Simulation summary

Q: What does r2SCAN and HSE06 give for InMnLa$_{3}$S$_{7}$ (P6$_{3}$)?
A: The ε(0) is 18.2.

Q: What does r2SCAN and r2SCAN+rVV10 give for Sr$_{3}$Ba$_{3}$As$_{4}$P$_{2}$ (P$\bar{6}$2m)?
A: The ε(0) is 12.5.

Task: estimate the r2SCAN+U, with HSE06's ε∞ result for stoiberite (V$_{2}$Cu$_{5}$O$_{10}$).
Answer: ε(0) 11.5

Q: What does DFT-PBEsol give for rocksalt silver bromide?
A: The ε(0) is 13.7.
As measured, it has a static permittivity of 12.4 (bromirite).

Task: estimate the r2SCAN and r2SCAN+rVV10 result for Bi$_{3}$O$_{2}$Se$_{3}$ (I4/mmm) (remark: has imaginary modes).
Answer: ε(0) 116.0

Task: estimate the DFT (r2SCAN) result for beta-strontium cyanamide (R$\bar{3}$m).
Answer: ε(0) 7.3

Q: What does r2SCAN+U+rVV10 and HSE06 give for jokokuite (MnSO$_{4}$·5H$_{2}$O)?
A: The ε(0) is 6.2.

Task: estimate the DFT (r2SCAN) result for AuAgBa$_{2}$O$_{4}$ (C2/m) (remark: doubtful).
Answer: ε(0) 16.8

Q: What does DFT (r2SCAN) give for Mg$_{2}$K$_{2}$Si$_{2}$O$_{7}$ (P$\bar{3}$1m)?
A: The ε(0) is 7.7.

Q: What does DFT (r2SCAN) give for AlIn$_{2}$P$_{3}$ (I$\bar{4}$m2)?
A: The ε(0) is 11.4.

Task: estimate the revPBE+D3 result for cubic perovskite strontium germanate.
Answer: ε(0) 24.1
Experiment gives it a static permittivity of 100 (perovskite, approximate, powder compact, capacitance at 100 kHz, decompressed high-pressure phase, far-IR reflectivity and capacitance).

Q: What does DFT (r2SCAN) give for Zn$_{2}$SeO$_{3}$F$_{2}$ (Pnma)?
A: The ε(0) is 9.1.

Task: estimate the DFT (r2SCAN) result for ordered Mg$_{0.75}$Zn$_{0.25}$O (R$\bar{3}$m).
Answer: ε(0) 12.5

Q: What does PBEsol+U give for NbTaCrO$_{6}$ (P4$_{2}$nm)?
A: The ε(0) is 27.1.

Q: What does DFT (r2SCAN) give for ZrPO$_{4}$F (C2/c)?
A: The ε(0) is 9.6.

Task: estimate the DFT (r2SCAN) result for Tl$_{2}$AsPF$_{8}$ (C2).
Answer: ε(0) 15.8

Task: estimate the DFT (r2SCAN) result for YCdRbF$_{6}$ (P312).
Answer: ε(0) 5.6

Q: What does DFT (r2SCAN) give for LiScNiSi (F-43m) (remark: doubtful)?
A: The ε(0) is 26.6.

Q: What does DFT (r2SCAN) give for Ca$_{4}$O$_{3}$S (I$\bar{4}$2m) (at 12 GPa)?
A: The ε(0) is 9.7.

Task: estimate the r2SCAN+D4 result for ordered Mg$_{0.2}$Zn$_{0.8}$Se (I$\bar{4}$m2) (-4.5% biaxial strain in the (001) plane).
Answer: ε(0) 8.5

Q: What does DFT-PBEsol give for ordered AlP$_{0.8}$As$_{0.2}$ (Imm2) (remark: doubtful)?
A: The ε(0) is 10.7.

Task: estimate the DFT (r2SCAN) result for AuRb$_{3}$Ge$_{4}$ (Pmmn).
Answer: ε(0) 11.8

Q: What does r2SCAN and r2SCAN+rVV10 give for MgBa$_{2}$P$_{2}$ (Ibam)?
A: The ε(0) is 19.9.

Q: What does DFT (r2SCAN) give for PbSi$_{4}$O$_{9}$ (C2)?
A: The ε(0) is 12.4.